{"compound": "Zn2STe", "space_group": "R3m", "method": "PBEsol+U", "unit cell volume (hexagonal axes) [Å³]": 272.8, "number of atoms in the cell": 12, "volume per atom [Å³]": 22.73}
{"compound": "Sc2Co3Ga", "space_group": "P63/mmc", "method": "PBEsol", "unit cell volume [Å³]": 163.0, "number of atoms in the cell": 12}
{"compound": "HgCd3S2Se2", "space_group": "P3m1", "method": "MACE-MPA-0 (machine-learned potential)", "cell volume [Å³]": 227.6, "number of atoms in the cell": 8}
{"compound": "MnCu5", "space_group": "Amm2", "method": "r2SCAN", "remark": "not the ground state", "unit-cell volume [Å³]": 144.8, "number of formula units Z": 2}
{"compound": "Cd2Hg5Te7", "space_group": "R3m", "method": "WC", "unit-cell volume (hexagonal axes) [Å³]": 1486, "number of formula units Z": 3, "volume per atom [Å³]": 35.38}
{"compound": "CaFeGe2O6", "space_group": "C2/c", "method": "r²SCAN+U", "cell volume (40 atoms) [Å³]": 486.8}
{"compound": "MgTiIrIn", "space_group": "F-43m", "method": "PET-OMat-S (machine-learned potential)", "cell volume (Z = 4) [Å³]": 270.1}
{"compound": "zinc-blende ZnSe", "space_group": "F-43m", "method": "PET-OMat-S (machine-learned potential)", "unit cell volume [Å³]": 189.1, "number of formula units Z": 4}
{"compound": "β-RbMnCl3·2H2O", "method": "r²SCAN+U", "cell volume V [Å³]": 357.9, "number of atoms in the cell": 22}
{"compound": "Sc2RhCu", "space_group": "Fm-3m", "method": "HISS", "cell volume [Å³]": 270.0, "number of atoms in the cell": 16, "volume per atom [Å³]": 16.88}
{"compound": "chalcopyrite InGaP2", "method": "SCAN+rVV10", "volume of the unit cell [Å³]": 360.6, "number of formula units Z": 4}
{"compound": "HgBeCrF4", "space_group": "P4/n", "method": "r²SCAN+U", "unit cell volume (Z = 2) [Å³]": 236.7}
{"compound": "BaMgAsH", "space_group": "P3m1", "method": "PET-OMat-S (machine-learned potential)", "unit-cell volume (4 atoms) [Å³]": 91.42, "volume per atom [Å³]": 22.85}
{"compound": "LuIr", "space_group": "P63/mmc", "method": "HISS", "remark": "doubtful: it relaxed to a cell whose proportions differ from the given one's by over 8%", "unit-cell volume [Å³]": 85.20, "number of atoms in the cell": 4, "volume per atom [Å³]": 21.30}
{"compound": "FeCoPd2", "space_group": "Pmmm", "method": "PBE", "unit-cell volume [Å³]": 54.48, "number of atoms in the cell": 4, "volume per atom [Å³]": 13.62}
{"compound": "Ni2TiIn", "space_group": "Fm-3m", "method": "HSEsol", "unit cell volume [Å³]": 216.2, "number of atoms in the cell": 16}
{"compound": "ScInGaN3", "space_group": "P3m1", "method": "PBEsol", "unit cell volume (6 atoms) [Å³]": 66.11, "volume per atom [Å³]": 11.02}
{"compound": "InNbTe3", "space_group": "P-1", "method": "r²SCAN+rVV10", "unit-cell volume [Å³]": 1868, "number of formula units Z": 12, "volume per atom [Å³]": 31.13}
{"compound": "HfAg3S4", "space_group": "P-43m", "method": "PBEsol", "cell volume V (8 atoms) [Å³]": 215.9, "volume per atom [Å³]": 26.99}
{"compound": "LiAlTe2", "space_group": "Pna21", "method": "r²SCAN+rVV10", "cell volume [Å³]": 476.2, "number of atoms in the cell": 16, "volume per atom [Å³]": 29.76}
{"compound": "Ni4Sn3Sb", "space_group": "Cm", "method": "r2SCAN", "conventional cell volume (16 atoms) [Å³]": 272.0}
{"compound": "CeOs2Si2", "space_group": "I4/mmm", "method": "r2SCAN", "volume of the unit cell (Z = 2) [Å³]": 170.7}
{"compound": "CaTiH6", "space_group": "R-3", "method": "PBEsol", "unit cell volume (hexagonal axes) [Å³]": 243.0, "number of atoms in the cell": 24}
{"compound": "CoSn2", "space_group": "Fm-3m", "method": "PBEsol", "conventional cell volume (Z = 4) [Å³]": 228.8, "volume per atom [Å³]": 19.07}
{"compound": "Ba2Mg4Ni2ZnCd", "space_group": "P4mm", "method": "PBEsol", "volume of the unit cell [Å³]": 472.6, "number of formula units Z": 2}
{"compound": "SnGeSeTe", "space_group": "Pmn21", "method": "rev-vdW-DF2", "unit cell volume (8 atoms) [Å³]": 222.8}
{"compound": "Sn5SiO3", "space_group": "P21", "method": "PBEsol", "cell volume (Z = 2) [Å³]": 445.9}
{"compound": "CsCa4P2As", "space_group": "P4/mmm", "method": "r2SCAN", "cell volume V (Z = 1) [Å³]": 281.9, "volume per atom [Å³]": 35.23}
{"compound": "CuGa4AlTe8", "space_group": "P-42m", "method": "HSE06", "volume of the unit cell [Å³]": 426.1, "number of atoms in the cell": 14}
{"compound": "YInN2", "space_group": "P4/nmm", "method": "MACE-MPA-0+D3(BJ) (machine-learned potential)", "cell volume [Å³]": 109.7, "number of formula units Z": 2}
{"compound": "AlCu", "space_group": "P4/mmm", "method": "EAM (force field)", "volume of the conventional unit cell [Å³]": 25.24, "number of atoms in the cell": 2}
{"compound": "ZrHf2Zn3", "space_group": "P4/mmm", "method": "PBEsol", "unit cell volume [Å³]": 104.8, "number of atoms in the cell": 6}